First-principles data

At the DFT-r2SCAN level, W<sub>3</sub>TaHf<sub>2</sub> (P-3m1, #164) shows a cell volume V of 106.6 Å³ and a number of formula units Z of 1.

According to PET-OMat-S+D3(BJ) (machine-learned potential), BiInCl6 (R-3) has a cell volume V (hexagonal axes, 24 atoms) of 635.9 Å³ and a volume per atom of 26.49 Å³.

According to BLYP, rhombohedral B<sub>4</sub>C has a cell volume V (hexagonal axes, 45 atoms) of 339.8 Å³.

At the r²SCAN+SOC level, Sn<sub>5</sub>Si<sub>3</sub> (Cm, #8) shows a cell volume V (16 atoms) of 465.0 Å³ and a volume per atom of 29.07 Å³.

At the DFT-r2SCAN level, CaAuSb (P63/mmc) shows a cell volume V of 153.8 Å³ and a number of formula units Z of 2.

At the r²SCAN+rVV10 level, W<sub>11</sub>Ga<sub>6</sub>Te<sub>5</sub>Se<sub>6</sub>S<sub>17</sub> (P3, #143) shows a cell volume V (Z = 1) of 967.0 Å³.

According to DFT-PBEsol, Nb<sub>4</sub>HfCN<sub>4</sub> (R3m, #160) has a cell volume V (hexagonal axes) of 323.4 Å³ and a number of formula units Z of 3.

According to rigid-ion Morse (force field), ZrSrO<sub>3</sub> (P4mm, #99) (remark: doubtful) has a cell volume V of 71.91 Å³, a number of formula units Z of 1 and a volume per atom of 14.38 Å³.

At the vdW-DF-C09 level, KAsF<sub>4</sub> (C2, #5) shows a cell volume V (12 atoms) of 189.5 Å³.

At the DFT-PBEsol level, GaAgMgCaSe<sub>4</sub> (I-4, #82) shows a cell volume V of 432.9 Å³ and a number of formula units Z of 2.

At the DFT-r2SCAN level, AlCr4Te8 (F-43m) shows a cell volume V of 1451 Å³, a number of formula units Z of 4 and a volume per atom of 27.90 Å³.

According to rigid-ion Morse (force field), Li<sub>8</sub>SiGeO<sub>8</sub> (Amm2, #38) has a cell volume V of 342.7 Å³, a number of atoms in the cell of 36 and a volume per atom of 9.520 Å³.

According to DFT-r2SCAN, CuPb<sub>2</sub>O<sub>2</sub>F<sub>2</sub> (Fmmm, #69) has a cell volume V (28 atoms) of 422.4 Å³.

At the MACE-MPA-0 (machine-learned potential) level, TaIrO4 (P21/c) shows a cell volume V (Z = 2) of 127.3 Å³.

At the r²SCAN+rVV10 level, BiSnAsTe (R-3m, #166) shows a cell volume V (hexagonal axes, Z = 6) of 692.9 Å³ and a volume per atom of 28.87 Å³.

At the r²SCAN+rVV10 level, Ta<sub>2</sub>S<sub>3</sub> (Pm, #6) shows a cell volume V of 352.6 Å³ and a number of formula units Z of 4.